Computed values

We ran Meep, on r2SCAN on tetragonal VAl2 (No. 141) and found that its wire-grid polarizer extinction ratio at 248 nm is 38.4 dB and its wire-grid polarizer transmittance at 248 nm is 43 %. When Co3RuB4 (Pm) (gap: HSE06, wavelength: 248, period: 100, width: 30, height: 150) is calculated with Meep, on r2SCAN, the wire-grid polarizer extinction ratio at 248 nm is 36.5 dB and the wire-grid polarizer transmittance at 248 nm is 43 %. We ran Meep, on r2SCAN on cubic La2Bi2O7 (No. 227) and found that its wire-grid polarizer extinction ratio at 248 nm is 9.2 dB and its wire-grid polarizer transmittance at 248 nm is 70 %. When Mn2CrSbO6 (P21/c) is calculated with Meep, on r2SCAN with the gap of HSE06, the wire-grid polarizer extinction ratio at 248 nm is 8.0 dB and the wire-grid polarizer transmittance at 248 nm is 75 %.